tetragonal Ti5AuIn4 (P4/mmm) / r2SCAN / conventional cell volume 186.2 Å³ / number of atoms in the cell 10